Compound & Space group & System & Functional & Remark & Result & measured \\
\hline
Ga$_{4}$TiO$_{8}$ & No. 12 & H interstitial, in the growth that favours it most & r2SCAN with HSE06 band edges & further charges may be stable & formation energy at the VBM for charge state +1 -2.55 eV; formation energy at the VBM for charge state 0 0.95 eV; formation energy at the VBM for charge state -1 5.41 eV & - \\
LaGaN & No. 129 & (110)-oriented surface & DFT-LDA & - & surface energy 0.69 J/m^2 & - \\
LuNpPO & No. 26 & - & r²SCAN & - & partial DOS of Lu 5d states at E$_{F}$ per eV and Lu atom 0.27; partial DOS of Lu 4f states at E$_{F}$ per eV and Lu atom 0.002; partial DOS of Np 6d states at E$_{F}$ per eV and Np atom 0.27; partial DOS of Np 5f states at E$_{F}$ per eV and Np atom 0.22; partial DOS of P 3p states at E$_{F}$ per eV and P atom 0.085; partial DOS of O 2p states at E$_{F}$ per eV and O atom 0.038 & - \\
CaMn$_{2}$O$_{6}$ & No. 12 & - & r2SCAN+U & - & mean Bader charge on calcium atoms 1.67 e; mean Bader charge on manganese atoms 2.03 e; mean Bader charge on oxygen atoms -0.95 e & - \\
Sc$_{3}$Pd$_{2}$Zn$_{7}$ & No. 166 & - & r²SCAN & - & C$_{abs}$/V of a small sphere in water (400–700 nm) 24 μm²/μm³; C$_{abs}$/V of a small sphere in water (700–1350 nm) 4.4 μm²/μm³ & - \\
Sc6SnSb5 & C2/m & - & r2SCAN+rVV10 & - & 3d-projected electron count per Sc site in the occupied bands 1.8; occupied Sc 3d band center relative to the Fermi level -1.74 eV; 5s-projected electron count per Sn site in the occupied bands 1.5; occupied Sn 5s band center relative to the Fermi level -6.96 eV; 5p-projected electron count per Sn site in the occupied bands 3.3; occupied Sn 5p band center relative to the Fermi level -1.34 eV & - \\
Au2HgGeTeSSe2 & P1 & - & r²SCAN & doubtful: it relaxed to a cell whose proportions differ from the given one's by over 8% & lowest optical phonon frequency at Γ (imaginary shown as negative) 18.08 cm⁻¹ & - \\
YBiS3 & P21/m & - & r2SCAN+SOC & - & electronic band gap at the r2SCAN+SOC level 1.52 eV & - \\
ZnBeO$_{2}$ & No. 122 & - & PBEsol, with the gap widened to HSE06's & - & ion-clamped dielectric constant (E$_{g}$ increased to the HSE06 value) 3.4; ε$_{static}$ (E$_{g}$ widened to the HSE06 value) 8.6 & - \\
Sr$_{3}$Fe$_{2}$PtO$_{9}$ & No. 164 & - & r2SCAN+U & - & reflection dip wavelength λ$_{dip}$ 480 nm; reflectance at the dip 13 % & - \\
Ni$_{3}$Pd$_{2}$Pt$_{3}$ & No. 12 & - & r²SCAN & - & V/N 13.8 Å3/atom & - \\
Zr$_{4}$NiCu & No. 97 & (100)-oriented surface, 13.1 Å film & r²SCAN & - & avg. NN distance r$_{NN}$ 2.666 Å; separation of the film's two opposite outermost atomic planes 11.50 Å; minimum atomic pair distance r$_{min}$ 2.565 Å & - \\
In$_{2}$AlAs$_{3}$ & No. 119 & In self-interstitial, in the growth that favours it most & r2SCAN+rVV10 with HSE06 band edges & - & formation energy ΔE$_{f}$ with the Fermi level at the center of the bandgap 2.73 eV & - \\
TiNbSbO$_{6}$ & No. 2 & - & r2SCAN shifted to the HSE06 gap & - & long-wavelength limit of the optical refractive index n$_{∞}$ 2.34; optical dielectric constant 5.50; real part of the complex refractive index at 589 nm 2.45; double refraction at long wavelengths 0.095; birefringence at a wavelength of 589 nm 0.124; Abbe number 17 & - \\
Co2Ni3Cu2Al7 & Amm2 & -1% biaxial strain in the (010) plane & GGA-PBEsol & - & V/N 11.7 Å3/atom & - \\
ordered BaTe$_{0.5}$Se$_{0.375}$S$_{0.125}$ & No. 166 & - & r2SCAN+rVV10 & without LO-TO splitting & highest Γ-point phonon frequency 158 cm⁻¹ & - \\
Gd2BiO2 & I4/mmm & +1% uniaxial strain along [001] & GGA-PBEsol & - & net magnetic moment μ 2.79 μB/atom & - \\
Hf$_{3}$AlN & No. 63 & - & r²SCAN & - & main component V$_{zz}$ of the EFG tensor at Al 2.69 ×10²¹ V/m²; quadrupole asymmetry parameter for aluminum 0.62; magnitude of the Al quadrupole coupling constant 9.53 MHz; max. NQR freq. (Al) 2.69 MHz; main component V$_{zz}$ of the EFG tensor at N -0.63 ×10²¹ V/m²; quadrupole asymmetry parameter for nitrogen 0.54 & - \\
YMnSi & P4/nmm & neutral Y vacancy, Y-rich & r²SCAN & - & unrelaxed formation energy E$_{f}$ 3.56 eV; change in net magnetisation 0.0 μB & - \\
OsSbS & No. 14 & - & r2SCANh & - & theoretical E$_{g}$^dir 1.995 eV & band gap = 1.2 eV (thermal gap, from data above 700 K, resistivity vs temperature) \\
Fe$_{2}$Pt & No. 71 & - & r2SCAN+SOC & - & spin magnetisation 1.87 T & - \\
Sr$_{2}$MgRh & No. 160 & - & r2SCAN+rVV10 & - & mean Bader charge on strontium atoms 0.99 e; mean Bader charge on magnesium atoms 1.07 e; mean Bader charge on rhodium atoms -3.04 e & - \\
PbSnGeBr$_{6}$ & No. 102 & - & r2SCAN+rVV10 & - & 4s-projected electron count per Ge site in the occupied bands 1.9; occupied Ge 4s band centre relative to the VBM -6.72 eV; 4p-projected electron count per Ge site in the occupied bands 1.6; 4p-projected electron count per Br site in the occupied bands 5.3; occupied Br 4p band centre relative to the VBM -2.62 eV & - \\
CuSe$_{6}$F$_{2}$ & No. 2 & - & r2SCAN+rVV10 shifted to the HSE06 gap & - & index of refraction at 5° to the a-axis for a wavelength of 589 nm 2.25; RI at 589 nm (vibration direction 25° from b) 2.71; principal refractive index at 589 nm (axis inclined 36° to c) 3.72 & - \\
SrIr$_{2}$Zn$_{2}$ & No. 139 & - & r²SCAN & - & main component V$_{zz}$ of the EFG tensor at Sr 3.82 ×10²¹ V/m²; quadrupole asymmetry parameter for strontium 0.00; magnitude of the Sr quadrupole coupling constant 28.1 MHz; max. NQR freq. (Sr) 4.69 MHz; main component V$_{zz}$ of the EFG tensor at Zn 1.33 ×10²¹ V/m²; quadrupole asymmetry parameter for zinc 0.00 & - \\
Sc$_{4}$Mg$_{5}$ & No. 139 & - & r²SCAN & - & shear modulus G 25 GPa; Young's modulus E 65 GPa & - \\
Sr3Ni2Ge4 & C2/m & - & r²SCAN & - & width of the energy range where the principal components of Re ε differ in sign 0.66 eV; mean imaginary dielectric constant ε₂ due to interband transitions at wavelengths of 800 to 2500 nm 18 & - \\
Li$_{6}$AsS$_{5}$At & No. 1 & - & r²SCAN & - & density of states effective mass for electrons 0.35 m0; N$_{c}$ at room temperature 5.2e+18 cm⁻³; energy difference between the first and second conduction bands 2.57 eV; hole effective mass m$_{h}$* 2.1 m0; hole density-of-states effective mass 2.8 m0; effective density of states in the valence band at room temperature 1.2e+20 cm⁻³ & - \\
HgTeCl & P-1 & sheet, 4 layers & PET-OMAD-S+D3(BJ) (machine-learned potential) & - & cleavage energy 0.59 J/m^2 & - \\
Rb$_{2}$ZrF$_{6}$ & No. 164 & (01$\bar{1}$1)-oriented surface, outermost layer 2 F, subsurface F & r²SCAN & - & surface relaxation Δz of the outer F atoms (relative to the slab center, outward positive) -0.08 Å & - \\
monolayer MoSe$_{2}$ stacked on monolayer GeBi$_{2}$Te$_{4}$ & - & - & r2SCAN+rVV10 & - & interlayer adhesion energy 15.58 meV Å⁻²; separation between the two sheets 3.582 Å & - \\
HgTlCl & P4/nmm & (100) surface, 10.9 Å film & HSE12 & - & theoretical E$_{g}$^dir 2.240 eV & - \\